[r2SCAN] RbTlBe2F8 [No. 12]: energy above hull = 40 meV/atom, cohesive energy = 4.38 eV/atom, density = 4.14 g/cm³, formation energy with spin-orbit coupling = -2.917 eV/atom